Computed values

[r²SCAN] SnGe2C3Si2 in P1, triclinic: mean atomic volume = 14.3 Å³ per atom